We ran DFT (r2SCAN) on trigonal Mg4V2O9 (No. 165) (600 K) and found that its lattice contribution to the thermal conductivity along a within one grain of size 100 nm is 2.6 W/(m K), its intragranular κ_lat along the b axis (grain size 100 nm) is 2.6 W/(m K) and its c-axis lattice thermal conductivity of a single 100 nm grain is 2.6 W/(m K). When CrB-type YSi is calculated with DFT (r2SCAN), the one-dimensional rms displacement of Y atoms at 0 K is 0.037 Å and the one-dimensional rms displacement of Si atoms at 0 K is 0.050 Å.